With r2SCAN meta-GGA, we obtain for rhombohedral silver indium fluoride Ag6InF12 [R-3, rhombohedral] a bulk/shear modulus ratio of 4.83, a v_l of 3.83 km/s, a transverse wave speed c_T of 1.54 km/s, a mean sound velocity v_m of 1.75 km/s, a Θ_D of 212 K and an amorphous limit of the lattice thermal conductivity of 0.64 W/mK.

Calculations on monoclinic MgMnGe2O6 [C2/c, monoclinic] with r2SCAN+U yield a B_0 of 122 GPa.